First-principles data

Na2MgGeO4 (I-4) by DFT (r2SCAN) → cell volume 210.2 Å³, number of atoms in the cell 16, volume per atom 13.14 Å³
GaYH6 (R-3m) by GAM → cell volume (hexagonal axes, Z = 3) 219.7 Å³, volume per atom 9.153 Å³
Al2Ga2Sb3As (P3m1) by PET-MAD-S 1.6 (machine-learned potential) → cell volume 220.2 Å³, number of formula units Z 1, volume per atom 27.52 Å³
Cu2YMg (Fm-3m) by DFT (PBEsol) → cell volume (16 atoms) 282.2 Å³